First-principles data

## GaAl$_{4}$P$_{2}$As$_{3}$ (Imm2)
DFT (r2SCAN) results
remark: without LO-TO splitting
ω$_{max}$(Γ): 450 cm-1

## Zr3Zn2Al (P4/mmm)
DFT (r2SCAN) results
real part of the dielectric function at 633 nm: -0.31
ε$_{2}$ at 633 nm: 20

## Ga$_{2}$VO$_{4}$ (Imma), T = 600 K
r²SCAN+U results
heat-carrier mean free path (median): 46 nm
median heat-carrier speed: 3.7 km/s
median lifetime of heat-carrying phonons: 11 ps

## stannite CuZn$_{2}$GaSe$_{4}$, V$_{Se}$, optimal growth conditions for forming the defect
r²SCAN with HSE06 band edges results
charge-state +2 formation energy (E$_{F}$ at the VB maximum): 1.20 eV
charge-state +1 formation energy (E$_{F}$ at the VB maximum): 1.91 eV
charge-state 0 formation energy (E$_{F}$ at the VB maximum): 2.32 eV
charge-state -1 formation energy (E$_{F}$ at the VB maximum): 3.96 eV
charge-state -2 formation energy (E$_{F}$ at the VB maximum): 5.74 eV